DFT results

compound, symmetry, system, theory, remark, result
FrPdH, "Cmcm, no. 63", -, r²SCAN+rVV10, -, computed lowest direct bandgap 1.17 eV; computed E_gap with SO coupling 1.12 eV; computed minimum vertical band gap in the presence of SOC 1.12 eV
VWRu, -, "(100)-oriented film, approx. thickness 8 Å, Os instead of the outermost Ru", rev-vdW-DF2, -, DOS within ~0.2 eV of EF 1.011 states/eV per atom
Ba7Ti2Ta4O21, "R-3m, no. 166", T/K = 300, r2SCAN meta-GGA, -, median mean free path of heat carriers 22 nm; median group velocity of heat-carrying phonons 2.5 km/s; median lifetime of the phonons responsible for heat conduction 8.4 ps
Fm-3m Au(111) on Fm-3m RbI(100), -, -, r²SCAN+rVV10, this method failed a lab check: work of separation, work of separation per unit area 0.458 J/m^2
Hf4AlP, I422, -, r2SCAN meta-GGA, -, incompressibility 139 GPa
LuCoPO, P4/nmm, -, r2SCAN meta-GGA, -, DOS within ~0.2 eV of EF 0.216 states/eV per atom; spin polarization near the Fermi level 35.02 %; largest local magnetic moment (spin contribution) 0.545 μB
h-boron nitride, -, electrons as charge carriers, HSE06+SOC, -, Seebeck coefficient S at T = 300 K and doping concentration 1e+18 cm⁻³ -477 μV/K; Seebeck coefficient S at T = 300 K and doping concentration 1e+19 cm⁻³ -282 μV/K; Seebeck coefficient S at T = 300 K and doping concentration 1e+20 cm⁻³ -113 μV/K; Seebeck coefficient S at T = 300 K and doping concentration 1e+21 cm⁻³ -32 μV/K
TiTaFe4, "P-3m1, no. 164", -, r2SCAN meta-GGA, -, computed E_gap with SO coupling 0.00 eV
VIn2AlO6, "R3, no. 146", "neutral oxygen vacancy (site 2 of 2), 40-atom supercell, referenced to the pure elements", HSE06 hybrid DFT, -, ΔEf 4.5 eV
Sc3GeS2, Immm, -, r2SCAN meta-GGA, -, intrinsic resistivity at 300 K 19 uOhm cm
stannite Cu2ZnSiTe4, -, "(001)-oriented surface, terminated by half a plane of Cu, with 2 Te beneath, from the bulk band edges", r²SCAN+rVV10, -, surface ionisation energy 4.5 eV
LaYAg3, "Cmcm, no. 63", -, r2SCAN meta-GGA, -, "ε″ (interband, 0.5 eV) 82; ε″ (interband, 0.75 eV) 56; ε″ (interband, 1 eV) 48; ε″ (interband, 1.25 eV) 29; ε″ (interband, 1.5 eV) 15; ε″ (interband, 2 eV) 11"